At the a fit to the RPA's screening (on r2SCAN's bands) level, chalcopyrite SnZnSb2 shows a screening parameter of 1.12 Å⁻¹. According to a fit to the RPA's screening (on r2SCAN's bands), hexagonal SnKSb (space group P6_3mc) has a screening parameter of 1.08 Å⁻¹. According to a fit to the RPA's screening (on r2SCAN's bands), cubic Na3TeF (space group Pm-3m) has a screening parameter of 1.12 Å⁻¹. At the a fit to the RPA's screening (on r2SCAN's bands) level, monoclinic MgGeO3 (space group Cc) shows a screening parameter of 1.33 Å⁻¹. At the a fit to the RPA's screening (on r2SCAN's bands) level, tetragonal Al2LiPS2 (space group I-4m2) shows a screening parameter of 1.21 Å⁻¹. According to a fit to the RPA's screening (on r2SCAN's bands), monoclinic VLiO3 has a screening parameter of 1.34 Å⁻¹. At the a fit to the RPA's screening (on r2SCAN's bands) level, trigonal ZnGeTe2 (space group P3m1) shows a screening parameter of 1.17 Å⁻¹. At the a fit to the RPA's screening (on r2SCAN's bands) level, rhombohedral InGeSe (space group R-3m) shows a screening parameter of 1.15 Å⁻¹. According to a fit to the RPA's screening (on r2SCAN's bands), orthorhombic Al2MgO4 (space group Imma) has a screening parameter of 1.48 Å⁻¹.